Compound; Symmetry; Functional; Result
orthorhombic GdFeO3; -; r²SCAN+U; "unit cell volume 230.8 Å³; number of atoms in the cell 20"
CdZn3S2Te2; P-4m2; DFT-PBE; "cell volume 208.0 Å³; number of formula units Z 1; volume per atom 26.00 Å³"
Au3CuSn4; C2/m; PET-OMAD-S (machine-learned potential); unit cell volume (16 atoms) 342.9 Å³
LaOCl; P4/nmm; PET-OMat-S (machine-learned potential); cell volume V (Z = 2) 119.1 Å³
PdPtGeSi; Pmn21; PET-OMat-S (machine-learned potential); "unit-cell volume 128.0 Å³; number of atoms in the cell 8"
V6Pd; R-3; DFT-PBE; "volume of the conventional unit cell (hexagonal axes) 293.6 Å³; number of atoms in the cell 21; volume per atom 13.98 Å³"
Ca2Pd2Pt4P; I4/mmm; DFT-r2SCAN; unit-cell volume (18 atoms) 312.5 Å³
KNa11Rh6F36; P1; DFT-r2SCAN; "conventional cell volume (54 atoms) 705.8 Å³; volume per atom 13.07 Å³"
Co6PtNi; Pmm2; DFT-PBEsol; "cell volume (8 atoms) 88.59 Å³; volume per atom 11.07 Å³"
V4O7F6; R3; r²SCAN+U; "unit cell volume (hexagonal axes) 978.7 Å³; number of atoms in the cell 51; volume per atom 19.19 Å³"
Li4GeO4; C2/c; DFT-r2SCAN; "unit-cell volume 391.3 Å³; number of formula units Z 4"
SbBO3; P21/c; DFT-r2SCAN; "unit cell volume 306.6 Å³; number of atoms in the cell 20; volume per atom 15.33 Å³"
CuS; P42/mmc; MACE-MPA-0 (machine-learned potential); "unit-cell volume 72.11 Å³; number of formula units Z 2"
Ba3SrZn2P2Sb2; Pm; PET-OMat-S (machine-learned potential); "unit-cell volume 337.5 Å³; number of atoms in the cell 10; volume per atom 33.75 Å³"
langbeinite-type Cs2Mg2W3O12; -; DFT-r2SCAN; unit cell volume (76 atoms) 1300 Å³
La2YH6F3; R-3m; DFT-r2SCAN; unit cell volume (hexagonal axes, 36 atoms) 587.0 Å³